Calculated properties

DFT (r2SCAN) run on WO3 in Im-3, No. 204 finished: field gradient Vzz (W) = -0.41 ×10²¹ V/m², field gradient's asymmetry (W) = 0.00, field gradient Vzz (O) = 3.04 ×10²¹ V/m², field gradient's asymmetry (O) = 0.01, quadrupole coupling size (O) = 1.88 MHz, highest NQR line (O) = 0.565 MHz
DFT (PBEsol) run on HgCd3S2Se2 in R3m, No. 160, (10-10)-plane biaxial strain: +3% finished: volume = 27.2 Å³ per atom
r2SCAN+rVV10 run on Mo2TeSeS2 in P3m1, No. 156 finished: states at Fermi level with spin-orbit coupling = 0.07 per eV per atom
DFT (r2SCAN) run on ZrHfAs in P-62m, No. 189 finished: formation energy = -0.95 eV per atom
DFT (r2SCAN) run on URh2O6 in P4_2/mnm, No. 136, at T = 300 K finished: cubic forces at classical thermal displacements percent of harmonic = 14, four phonon percent of heat carrying phonons scattering = 3, tunnelling percent of conductivity = 1
DFT (r2SCAN) run on SbO5As in C2/c, No. 15, at T = 600 K finished: lattice thermal conductivity = 4.2 W/(m K), isotopically pure lattice thermal conductivity = 4.2 W/(m K), lattice thermal conductivity in 100 nm grains = 3.3 W/(m K), lattice thermal diffusivity = 1.5 mm²/s, isochoric heat capacity = 2.77 MJ/(m³ K), heat capacity weighted anharmonic linewidth percent of frequency = 3.6
DFT (PBEsol) run on SnBa2F6 in Immm, No. 71 finished: calculated band gap = 3.89 eV
PBEsol+DMFT run on Pd7Co in Fm-3m, No. 225 finished: largest lasting moment of a d shell in the paramagnet = 1.936 μB, largest instantaneous moment of a d shell = 2.005 μB